Computed values

At the r2SCAN meta-GGA level, Sn1 Ta3 in No. 223 shows a unit cell volume of 148.2 Å³, a number of formula units Z of 2 and a volume per atom of 18.53 Å³. At the DFT-LDA level, zirconium diselenide (ZrSe2) in No. 225 shows a unit cell volume (Z = 4) of 269.4 Å³.